r2SCAN predicts that monoclinic IrSr$_2$Si$_2$ (#12) has an average imaginary part of the interband relative permittivity (800–2500 nm) of 16.